First-principles data

crystal	space group	theory	remark	result
CsBaPSe4	P2_1/m	r2SCAN+rVV10	-	volume of the conventional unit cell (Z = 2) 456.8 Å³
Cu2ZnSiSSe3	P1	DFT-PBEsol	-	unit-cell volume 160.0 Å³; number of formula units Z 1
Ca2FeIr5B2	P4/mbm	DFT-r2SCAN	-	cell volume (Z = 2) 277.2 Å³; volume per atom 13.86 Å³
Ti4MnAu3	P4/mmm	DFT (LDA)	doubtful	volume of the unit cell (8 atoms) 120.4 Å³